Hf₄Ni₃Pd (Pmm2) | DFT (r2SCAN) | width of the hyperbolic frequency range: 0.00 eV | ⟨ε_2^inter⟩ (800–2500 nm): 45
Ba₂Pt₃AuIn₄ (P4̄m2) | DFT (r2SCAN) | width of the hyperbolic frequency range: 0.00 eV | ⟨ε_2^inter⟩ (800–2500 nm): 37
BaCaPd (P2₁/m) | DFT (r2SCAN) | width of the hyperbolic frequency range: 0.00 eV | ⟨ε_2^inter⟩ (800–2500 nm): 31
Ca₂LaRh (Cmcm) | DFT (r2SCAN) | width of the hyperbolic frequency range: 0.00 eV | ⟨ε_2^inter⟩ (800–2500 nm): 33
ZrAu₃Zn₂ (P3̄m1) | DFT (r2SCAN) | width of the hyperbolic frequency range: 0.00 eV | ⟨ε_2^inter⟩ (800–2500 nm): 49
Y₃Ir₂In₃ (P6̄2m) | DFT (r2SCAN) | width of the hyperbolic frequency range: 0.00 eV | ⟨ε_2^inter⟩ (800–2500 nm): 53
PuAl2Si2 (Imma) | DFT (r2SCAN) | width of the hyperbolic frequency range: 0.00 eV | ⟨ε_2^inter⟩ (800–2500 nm): 50
CaNi₃Al₂ (P6/mmm) | DFT (r2SCAN) | width of the hyperbolic frequency range: 0.00 eV | ⟨ε_2^inter⟩ (800–2500 nm): 43